Within r²SCAN shifted to the HSE06 gap+SOC, Cs2I4Pb (space group C2/m, #12) is found to have a zero-frequency electronic refractive index of 2.11, a high-frequency relative permittivity of 4.45, an index of refraction n for 589 nm light of 2.28, a long-wavelength refractive-index anisotropy of 0.081, an optical anisotropy Δn (589 nm) of 0.125 and a direct absorption edge (α = 1 μm⁻¹) of 2.68 eV.
Within r²SCAN shifted to the HSE06 gap+SOC, BiGeF7 (space group P21) is found to have a zero-frequency electronic refractive index of 1.61, a high-frequency relative permittivity of 2.58, an index of refraction n for 589 nm light of 1.63, a long-wavelength refractive-index anisotropy of 0.021, an optical anisotropy Δn (589 nm) of 0.022 and a νd of 40.
AlF6KLiRb (space group R-3m, #166) was studied in r²SCAN shifted to the HSE06 gap, where its zero-frequency electronic refractive index equals 1.42, its high-frequency relative permittivity equals 2.01, its index of refraction n for 589 nm light equals 1.42, its long-wavelength refractive-index anisotropy equals 0.002, its optical anisotropy Δn (589 nm) equals 0.002 and its νd equals 130.
Within r²SCAN shifted to the HSE06 gap, Cs3NaTc2O8 (space group C2/m) is found to have a zero-frequency electronic refractive index of 1.85, a high-frequency relative permittivity of 3.44, an index of refraction n for 589 nm light of 1.70, a long-wavelength refractive-index anisotropy of 0.042, an optical anisotropy Δn (589 nm) of 0.433 and a direct absorption edge (α = 1 μm⁻¹) of 1.86 eV.
Within r²SCAN shifted to the HSE06 gap, B2BaGeO6 (space group R-3, #148) is found to have a zero-frequency electronic refractive index of 1.73, a high-frequency relative permittivity of 2.98, an index of refraction n for 589 nm light of 1.74, a long-wavelength refractive-index anisotropy of 0.054, an optical anisotropy Δn (589 nm) of 0.057 and a νd of 64.
Within r²SCAN shifted to the HSE06 gap+SOC, Na2AuBi (space group Cmcm) is found to have a zero-frequency electronic refractive index of 4.73, a high-frequency relative permittivity of 22.3, an index of refraction n for 589 nm light of 3.32, a long-wavelength refractive-index anisotropy of 2.908, an optical anisotropy Δn (589 nm) of 1.193 and a direct absorption edge (α = 1 μm⁻¹) of 0.42 eV.
Within r²SCAN+rVV10 shifted to the HSE06 gap, F6GeHg3Te2 (space group P-3m1, #164) is found to have a zero-frequency electronic refractive index of 2.33, a high-frequency relative permittivity of 5.41, an index of refraction n for 589 nm light of 2.50, a long-wavelength refractive-index anisotropy of 0.001, an optical anisotropy Δn (589 nm) of 0.006 and a νd of 9.8.
Cu2MoO4 (space group Fd-3m, #227) was studied in r²SCAN shifted to the HSE06 gap, where its zero-frequency electronic refractive index equals 3.06, its high-frequency relative permittivity equals 9.34, its index of refraction n for 589 nm light equals 4.29, its direct absorption edge (α = 1 μm⁻¹) equals 1.99 eV, its computed onset–gap separation (E_onset − E_gap) equals 0.00 eV and its direct absorption edge (α = 10 μm⁻¹) equals 2.11 eV.
C3H4Cl2CuN2S (space group P21/c, #14) was studied in r²SCAN+rVV10 shifted to the HSE06 gap, where its zero-frequency electronic refractive index equals 1.86, its high-frequency relative permittivity equals 3.44, its index of refraction n for 589 nm light equals 1.90, its long-wavelength refractive-index anisotropy equals 0.173, its optical anisotropy Δn (589 nm) equals 0.184 and its νd equals 26.
Cl6CoLi2Mg (space group R3, #146) was studied in r²SCAN+U shifted to the HSE06 gap, where its zero-frequency electronic refractive index equals 1.76, its high-frequency relative permittivity equals 3.11, its index of refraction n for 589 nm light equals 1.79, its long-wavelength refractive-index anisotropy equals 0.002, its optical anisotropy Δn (589 nm) equals 0.004 and its νd equals 43.
Within r²SCAN+U shifted to the HSE06 gap, Fe2O8Rb7 (space group P21/c, #14) is found to have a zero-frequency electronic refractive index of 1.90, a high-frequency relative permittivity of 3.59, an index of refraction n for 589 nm light of 1.90, a long-wavelength refractive-index anisotropy of 0.053, an optical anisotropy Δn (589 nm) of 0.230 and a direct absorption edge (α = 1 μm⁻¹) of 1.34 eV.
BiInSr2Te5 (space group Cmc21, #36) was studied in r²SCAN shifted to the HSE06 gap+SOC, where its zero-frequency electronic refractive index equals 3.36, its high-frequency relative permittivity equals 11.3, its index of refraction n for 589 nm light equals 3.76, its long-wavelength refractive-index anisotropy equals 0.393, its optical anisotropy Δn (589 nm) equals 0.739 and its direct absorption edge (α = 1 μm⁻¹) equals 1.26 eV.
Within r²SCAN shifted to the HSE06 gap, CuO6Ta2 (space group P-1, #2) is found to have a zero-frequency electronic refractive index of 2.01, a high-frequency relative permittivity of 4.05, an index of refraction n for 589 nm light of 2.05, a long-wavelength refractive-index anisotropy of 0.248, an optical anisotropy Δn (589 nm) of 0.272 and a νd of 33.
AuBiCl6Rb (space group C2, #5) was studied in r²SCAN+rVV10 shifted to the HSE06 gap, where its zero-frequency electronic refractive index equals 1.88, its high-frequency relative permittivity equals 3.52, its index of refraction n for 589 nm light equals 1.91, its long-wavelength refractive-index anisotropy equals 0.140, its optical anisotropy Δn (589 nm) equals 0.143 and its direct absorption edge (α = 1 μm⁻¹) equals 1.83 eV.
Within r²SCAN shifted to the HSE06 gap, Cs2Zn2O3 (space group C2/m) is found to have a zero-frequency electronic refractive index of 1.89, a high-frequency relative permittivity of 3.58, an index of refraction n for 589 nm light of 1.94, a long-wavelength refractive-index anisotropy of 0.050, an optical anisotropy Δn (589 nm) of 0.062 and a νd of 22.
Ag2F2O6Se2Zr (space group Cmce, #64) was studied in r²SCAN shifted to the HSE06 gap, where its zero-frequency electronic refractive index equals 1.92, its high-frequency relative permittivity equals 3.69, its index of refraction n for 589 nm light equals 1.96, its long-wavelength refractive-index anisotropy equals 0.060, its optical anisotropy Δn (589 nm) equals 0.063 and its νd equals 33.
Within r²SCAN shifted to the HSE06 gap, Cs2F6HgZn (space group Fm-3m, #225) is found to have a zero-frequency electronic refractive index of 1.64, a high-frequency relative permittivity of 2.70, an index of refraction n for 589 nm light of 1.66, a νd of 45, a direct absorption edge (α = 1 μm⁻¹) of 4.98 eV and a computed onset–gap separation (E_onset − E_gap) of 1.22 eV.
Li10SSe4 (space group R-3m, #166) was studied in r²SCAN shifted to the HSE06 gap, where its zero-frequency electronic refractive index equals 2.01, its high-frequency relative permittivity equals 4.04, its index of refraction n for 589 nm light equals 2.07, its long-wavelength refractive-index anisotropy equals 0.000, its optical anisotropy Δn (589 nm) equals 0.001 and its νd equals 22.
Within r²SCAN+rVV10 shifted to the HSE06 gap, As2STe2 (space group R-3m, #166) is found to have a zero-frequency electronic refractive index of 5.38, a high-frequency relative permittivity of 29.0, an index of refraction n for 589 nm light of 5.99, a long-wavelength refractive-index anisotropy of 0.885, an optical anisotropy Δn (589 nm) of 0.911 and a direct absorption edge (α = 1 μm⁻¹) of 1.18 eV.
C7H5NSSe (space group P21/c, #14) was studied in r²SCAN+rVV10 shifted to the HSE06 gap, where its zero-frequency electronic refractive index equals 2.05, its high-frequency relative permittivity equals 4.19, its index of refraction n for 589 nm light equals 2.18, its long-wavelength refractive-index anisotropy equals 0.445, its optical anisotropy Δn (589 nm) equals 0.552 and its νd equals 8.6.
C13H23BN2 (space group P21) was studied in r²SCAN+rVV10 shifted to the HSE06 gap, where its zero-frequency electronic refractive index equals 1.69, its high-frequency relative permittivity equals 2.86, its index of refraction n for 589 nm light equals 1.71, its long-wavelength refractive-index anisotropy equals 0.108, its optical anisotropy Δn (589 nm) equals 0.120 and its νd equals 44.
C5H6N4O (space group P21/c, #14) was studied in r²SCAN+rVV10 shifted to the HSE06 gap, where its zero-frequency electronic refractive index equals 1.84, its high-frequency relative permittivity equals 3.38, its index of refraction n for 589 nm light equals 1.91, its long-wavelength refractive-index anisotropy equals 0.458, its optical anisotropy Δn (589 nm) equals 0.531 and its νd equals 15.
Within r²SCAN+rVV10 shifted to the HSE06 gap, RbK2Sn2Cl7 (space group Imm2) is found to have a zero-frequency electronic refractive index of 1.85, a high-frequency relative permittivity of 3.44, an index of refraction n for 589 nm light of 1.96, a long-wavelength refractive-index anisotropy of 0.171, an optical anisotropy Δn (589 nm) of 0.269 and a νd of 8.9.
AgH3K2 (space group Cmce, #64) was studied in r²SCAN shifted to the HSE06 gap, where its zero-frequency electronic refractive index equals 1.86, its high-frequency relative permittivity equals 3.47, its index of refraction n for 589 nm light equals 1.95, its long-wavelength refractive-index anisotropy equals 0.038, its optical anisotropy Δn (589 nm) equals 0.054 and its νd equals 14.
Within r²SCAN shifted to the HSE06 gap, B3KO6Zn (space group P-1, #2) is found to have a zero-frequency electronic refractive index of 1.56, a high-frequency relative permittivity of 2.43, an index of refraction n for 589 nm light of 1.57, a long-wavelength refractive-index anisotropy of 0.099, an optical anisotropy Δn (589 nm) of 0.102 and a νd of 74.
Cl4Cu3O12Te4Yb2 (space group P-1, #2) was studied in r²SCAN+rVV10 shifted to the HSE06 gap, where its zero-frequency electronic refractive index equals 2.01, its high-frequency relative permittivity equals 4.04, its index of refraction n for 589 nm light equals 2.07, its long-wavelength refractive-index anisotropy equals 0.192, its optical anisotropy Δn (589 nm) equals 0.231 and its νd equals 20.
Within r²SCAN shifted to the HSE06 gap, ErP5O14 (space group C2/c) is found to have a zero-frequency electronic refractive index of 1.60, a high-frequency relative permittivity of 2.55, an index of refraction n for 589 nm light of 1.61, a long-wavelength refractive-index anisotropy of 0.028, an optical anisotropy Δn (589 nm) of 0.029 and a νd of 82.
C8H21Cl2NOPdS2 (space group P-1, #2) was studied in r²SCAN+rVV10 shifted to the HSE06 gap, where its zero-frequency electronic refractive index equals 1.75, its high-frequency relative permittivity equals 3.07, its index of refraction n for 589 nm light equals 1.79, its long-wavelength refractive-index anisotropy equals 0.111, its optical anisotropy Δn (589 nm) equals 0.145 and its νd equals 27.
CoGd2MgO6 (space group R-3, #148) was studied in r²SCAN+U shifted to the HSE06 gap, where its zero-frequency electronic refractive index equals 2.33, its high-frequency relative permittivity equals 5.45, its index of refraction n for 589 nm light equals 2.48, its long-wavelength refractive-index anisotropy equals 0.036, its optical anisotropy Δn (589 nm) equals 0.020 and its νd equals 9.6.
Within r²SCAN shifted to the HSE06 gap, Cs3H8NaZn2 (space group P-3m1, #164) is found to have a zero-frequency electronic refractive index of 1.75, a high-frequency relative permittivity of 3.08, an index of refraction n for 589 nm light of 1.80, a long-wavelength refractive-index anisotropy of 0.015, an optical anisotropy Δn (589 nm) of 0.018 and a νd of 24.
Hf2InPt2Sb (space group I-42d, #122) was studied in r²SCAN shifted to the HSE06 gap, where its zero-frequency electronic refractive index equals 3.90, its high-frequency relative permittivity equals 15.2, its index of refraction n for 589 nm light equals 5.22, its long-wavelength refractive-index anisotropy equals 0.019, its optical anisotropy Δn (589 nm) equals 0.203 and its direct absorption edge (α = 1 μm⁻¹) equals 1.58 eV.
Within r²SCAN shifted to the HSE06 gap, Cl6Li2NaRh (space group R3, #146) is found to have a zero-frequency electronic refractive index of 1.89, a high-frequency relative permittivity of 3.56, an index of refraction n for 589 nm light of 1.95, a long-wavelength refractive-index anisotropy of 0.005, an optical anisotropy Δn (589 nm) of 0.008 and a νd of 19.